Calculations on GdNiBC (P4/nmm) with DFT-r2SCAN yield an EFG Vzz (C) of -1.78 ×10²¹ V/m² and an asymmetry parameter of the electric field gradient at C of 0.00.
Calculations on orthorhombic ordered Zr0.5Ti0.5Ir (Cmcm) with DFT-r2SCAN yield an EFG Vzz (Zr) of -3.45 ×10²¹ V/m², an asymmetry parameter of the electric field gradient at Zr of 0.44, a Zr quadrupolar coupling constant CQ (absolute value) of 14.7 MHz, a highest-frequency Zr NQR line of 4.25 MHz, an EFG Vzz (Ti) of 2.13 ×10²¹ V/m² and an asymmetry parameter of the electric field gradient at Ti of 0.26.